Computed values

crystal	space group	method	result
Rh4 Ta3 V1	No. 139	hybrid DFT (HSE06)	cell volume 240.1 Å³; number of atoms in the cell 16
Mo1 O6 W1	No. 38	DFT (LDA)	cell volume (16 atoms) 190.5 Å³